Calculated properties

r²SCAN gives In2BP3 (I-4m2) a volume of the unit cell (Z = 2) of 244.8 Å³.